[r2SCAN] Sc3 Sn2 Zr1 (No. 115): formation energy relative to the convex hull = 28 meV atom⁻¹, atomization energy per atom = 4.68 eV per atom, Fermi-level density of states = 0.27 per eV per atom, bare Sommerfeld coefficient = 3.78 mJ/(mol K²), crystallographic density D_x = 5.39 g/cm³, formation energy E_f calculated with spin–orbit coupling (SOC) = -0.633 eV per atom
[r2SCAN+rVV10] K3LuSb2 (Ibam): molar heat capacity at constant volume at 50 K = 85.2 J/(mol K), molar heat capacity at constant volume at 100 K = 126.6 J/(mol K), molar heat capacity at constant volume at 200 K = 143.4 J/(mol K), molar heat capacity at constant volume at 298 K = 146.4 J/(mol K), molar heat capacity at constant volume at 600 K = 148.8 J/(mol K), molar heat capacity at constant volume at 1000 K = 149.4 J/(mol K)
[PBEsol+DMFT] Nb1 Ta2 W2 (No. 107): electronic specific heat coefficient = 10.625 mJ/(mol K²)
[r2SCAN] Eu1 Ru2 Si2 (No. 139): vibrational entropy at 50 K = 12.0 J/(mol K), vibrational entropy at 100 K = 42.0 J/(mol K), vibrational entropy at 200 K = 98.0 J/(mol K), vibrational entropy at 298 K = 139.5 J/(mol K), vibrational entropy at 600 K = 221.5 J/(mol K), vibrational entropy at 1000 K = 283.5 J/(mol K)
[r2SCAN] Na3CoO2 (P42/mnm): vibrational entropy at 50 K = 14.4 J/(mol K), vibrational entropy at 100 K = 49.8 J/(mol K), vibrational entropy at 200 K = 115.8 J/(mol K), vibrational entropy at 298 K = 164.4 J/(mol K), vibrational entropy at 600 K = 260.4 J/(mol K), vibrational entropy at 1000 K = 334.8 J/(mol K)
[LDA] Ca1 Se4 Sn3 (No. 221): mean linear thermal expansivity at 300 K = 18.54 ×10⁻⁶ K⁻¹, Grüneisen constant γ at 300 K = 2.152, C_p(300 K) = 201.60 J/(mol K), S at 298.15 K = 348.88 J/(mol K)
[r2SCAN] Sn2 Ta3 V3 (No. 25): formation energy relative to the convex hull = 84 meV atom⁻¹, atomization energy per atom = 5.60 eV per atom, Fermi-level density of states = 1.03 per eV per atom, bare Sommerfeld coefficient = 19.44 mJ/(mol K²), crystallographic density D_x = 11.34 g/cm³, formation energy E_f calculated with spin–orbit coupling (SOC) = -0.052 eV per atom
[r2SCAN] K2 Li1 Mn1 P2 (No. 72): formation energy relative to the convex hull = 24 meV atom⁻¹, atomization energy per atom = 2.86 eV per atom, Fermi-level density of states = 0.25 per eV per atom, bare Sommerfeld coefficient = 3.48 mJ/(mol K²), crystallographic density D_x = 2.41 g/cm³
[r2SCAN+U] Co1 F6 Li1 Sr1 (No. 14): vibrational entropy at 50 K = 18.0 J/(mol K), vibrational entropy at 100 K = 62.1 J/(mol K), vibrational entropy at 200 K = 152.1 J/(mol K), vibrational entropy at 298 K = 223.2 J/(mol K), vibrational entropy at 600 K = 367.2 J/(mol K), vibrational entropy at 1000 K = 478.8 J/(mol K)
[PBEsol+DMFT] Se7 Sr3 V2 (No. 139), pressurized to 1.5 GPa: electronic specific heat coefficient = 56.80 mJ/(mol K²)
[r2SCAN+rVV10] F5 Sb1 Sn1 (No. 57): vibrational entropy at 50 K = 30.1 J/(mol K), vibrational entropy at 100 K = 79.8 J/(mol K), vibrational entropy at 200 K = 161.7 J/(mol K), vibrational entropy at 298 K = 221.2 J/(mol K), vibrational entropy at 600 K = 336.0 J/(mol K), vibrational entropy at 1000 K = 423.5 J/(mol K)
[r2SCAN] Co1 La2 Mg1 Zn1 (No. 123): formation energy relative to the convex hull = 146 meV atom⁻¹, atomization energy per atom = 3.21 eV per atom, Fermi-level density of states = 0.84 per eV per atom, bare Sommerfeld coefficient = 9.90 mJ/(mol K²), crystallographic density D_x = 5.40 g/cm³
[r2SCAN] PtGa: reaction volume change ΔV/V_0 (elements → compound) = -13.7 %, formation energy relative to the pure elements = -130.4 kJ/mol, reaction energy for formation from competing phases = -11.0 kJ/mol
[PBEsol+DMFT] Co2 Pt1 Ti3 (No. 123): electronic specific heat coefficient = 28.428 mJ/(mol K²)
[r2SCAN] Al2 Er1 Ni1 (No. 63): formation energy relative to the convex hull = 0.0 meV atom⁻¹, Fermi-level density of states = 0.39 per eV per atom, bare Sommerfeld coefficient = 3.64 mJ/(mol K²), crystallographic density D_x = 6.75 g/cm³
[r2SCAN] La1 O6 Sb1 Sn1 (No. 149): vibrational entropy at 50 K = 14.4 J/(mol K), vibrational entropy at 100 K = 48.6 J/(mol K), vibrational entropy at 200 K = 118.8 J/(mol K), vibrational entropy at 298 K = 180.0 J/(mol K), vibrational entropy at 600 K = 314.1 J/(mol K), vibrational entropy at 1000 K = 423.0 J/(mol K)